Simulation summary

compound  symmetry  functional  cell volume [Å³]  number of atoms in the cell  volume per atom [Å³]
LuScO3  P3m1  SevenNet-0 (machine-learned potential)  60.13  5  12.03